First-principles data

When Ac4NiRhBr2 [P2/m] is calculated with r2SCAN+rVV10, the mean Bader charge (Ac) is 1.44 e, the mean Bader charge (Ni) is -1.89 e, the mean Bader charge (Rh) is -2.12 e and the mean Bader charge (Br) is -0.89 e. When Y2Cu4ZnSi3 [P-4m2] is calculated with r2SCAN, the mean Bader charge (Y) is 1.73 e, the mean Bader charge (Cu) is -0.53 e, the mean Bader charge (Zn) is 0.00 e and the mean Bader charge (Si) is -0.45 e. When RbLiInF5 [C2/c] is calculated with r2SCAN, the mean Bader charge (Rb) is 0.91 e, the mean Bader charge (Li) is 0.92 e, the mean Bader charge (In) is 2.20 e and the mean Bader charge (F) is -0.81 e. When Zr3GeAs2 [Immm] is calculated with r2SCAN, the mean Bader charge (Zr) is 1.65 e, the mean Bader charge (Ge) is -1.66 e and the mean Bader charge (As) is -1.64 e. When BaNi2F8 [C2] is calculated with r2SCAN+U, the mean Bader charge (Ba) is 1.78 e, the mean Bader charge (Ni) is 1.75 e and the mean Bader charge (F) is -0.66 e. We ran r2SCAN on tricopper silicide [Cmcm] and found that its mean Bader charge (Cu) is -0.01 e and its mean Bader charge (Si) is 0.02 e. We ran r2SCAN+rVV10 on NbPd2Te3 [P2_1/m] and found that its mean Bader charge (Pd) is -0.35 e, its mean Bader charge (Nb) is 1.34 e and its mean Bader charge (Te) is -0.21 e. We ran r2SCAN+rVV10 on BaSrSb4 [Pm] and found that its mean Bader charge (Ba) is 1.26 e, its mean Bader charge (Sr) is 1.39 e and its mean Bader charge (Sb) is -0.66 e. We ran r2SCAN on Sc3AsS2 [P-3m1] and found that its mean Bader charge (Sc) is 1.65 e, its mean Bader charge (As) is -1.76 e and its mean Bader charge (S) is -1.59 e. We ran r2SCAN+rVV10 on La2YBi3 [I4/mmm] and found that its mean Bader charge (La) is 1.54 e, its mean Bader charge (Y) is 1.72 e and its mean Bader charge (Bi) is -1.60 e. We ran r2SCAN+U on cupric tungstate [P2_1/c] and found that its mean Bader charge (Cu) is 1.33 e, its mean Bader charge (W) is 3.22 e and its mean Bader charge (O) is -1.14 e. We ran r2SCAN on Co3Sb5As [P2/m] and found that its mean Bader charge (Co) is -0.14 e, its mean Bader charge (Sb) is 0.14 e and its mean Bader charge (As) is -0.25 e. When TaSBr [F-43m] is calculated with r2SCAN, the mean Bader charge (Ta) is 1.59 e, the mean Bader charge (S) is -0.97 e and the mean Bader charge (Br) is -0.62 e. When UAu2Al2 [P4/nmm] is calculated with r2SCAN, the mean Bader charge (U) is 1.60 e, the mean Bader charge (Au) is -2.46 e and the mean Bader charge (Al) is 1.66 e. We ran r2SCAN+U on YNi3Co4O12 [Im-3] and found that its mean Bader charge (Y) is 2.26 e, its mean Bader charge (Ni) is 1.47 e, its mean Bader charge (Co) is 1.56 e and its mean Bader charge (O) is -1.08 e. We ran r2SCAN+rVV10 on PS [P2_1/c] and found that its mean Bader charge (P) is 0.61 e and its mean Bader charge (S) is -0.61 e.